## C3 Tc2 Y2 (C2/m, No. 12)
isotropic Eliashberg theory in r2SCAN results
Tc (isotropic Migdal–Eliashberg): 1.2 K

## Al2 Zn1 (P3̄m1, No. 164)
isotropic Eliashberg theory in r2SCAN results
Tc (isotropic Migdal–Eliashberg): 0.9 K